Computed values

NiAlGe (F-43m) by DFT-r2SCAN => unit cell volume 174.7 Å³, number of formula units Z 4, volume per atom 14.56 Å³
K2Ta3Ru8In2Sn5 (P-4m2) by r²SCAN+rVV10 => unit cell volume 451.4 Å³, number of formula units Z 1
Pr4Mn8GeSi3C4 (Pm) by DFT-PBEsol => unit cell volume (20 atoms) 282.4 Å³
Cs4P2Se9 (C2/c) by DFT-r2SCAN => unit cell volume (60 atoms) 2191 Å³
CdHg3S2TeSe (Amm2) by TM => unit cell volume (16 atoms) 459.5 Å³, volume per atom 28.72 Å³
C15 PuNi2 (Fd-3m) by HSEsol => unit cell volume 351.8 Å³, number of formula units Z 8
Cs4SrCo3F12 (P1) by PBE+U => unit cell volume (Z = 1) 375.8 Å³
Ca3In2N4 (Pnnm) by DFT-HSE06 => unit cell volume (18 atoms) 276.5 Å³, volume per atom 15.36 Å³
WVTiC3 (P-6) by DFT-r2SCAN => unit cell volume 61.27 Å³, number of atoms in the cell 6, volume per atom 10.21 Å³
BaMnP (P4/nmm) by SevenNet-0 (machine-learned potential) => unit cell volume 147.3 Å³, number of formula units Z 2
AlGa3N4 (Amm2) by DFT-PBEsol => unit cell volume 186.2 Å³, number of formula units Z 2, volume per atom 11.64 Å³
Co2Ni3Si10 (I4/mmm) by r²SCAN+rVV10 => unit cell volume (30 atoms) 379.3 Å³
Bi2SnSe5 (P1) by r²SCAN+D3(BJ) => unit cell volume (8 atoms) 266.8 Å³
MnFeSb (P63mc) by DFT-r2SCAN => unit cell volume (6 atoms) 98.76 Å³
VTaCO (P-6m2) by DFT-r2SCAN => unit cell volume (Z = 1) 46.96 Å³, volume per atom 11.74 Å³
Ga3P2As (C222) by PET-OMAD-S (machine-learned potential) => unit cell volume 502.3 Å³, number of formula units Z 4
Hf4PtGa (I422) by DFT-PBEsol => unit cell volume 229.7 Å³, number of atoms in the cell 12
Mn2VN4 (Fd-3m) by DFT-r2SCAN => unit cell volume (56 atoms) 548.8 Å³
chalcopyrite CuGaS2 (I-42d) by r²SCANh => unit cell volume 297.4 Å³, number of formula units Z 4
La4Cu3MoO12 (P21/m) by DFT-r2SCAN => unit cell volume (Z = 2) 597.2 Å³
B2 NiAl (Pm-3m) by DFT-PBE => unit cell volume (2 atoms) 24.24 Å³, volume per atom 12.12 Å³
HfTi3Pd12 (P4/mmm) by DFT-r2SCAN => unit cell volume 240.2 Å³, number of formula units Z 1, volume per atom 15.01 Å³
AlB2-type ScB2 (P6/mmm) by TM => unit cell volume (3 atoms) 29.79 Å³
Hf2TiVO8 (Pmmm) by DFT-PBEsol => unit cell volume 269.1 Å³, number of atoms in the cell 24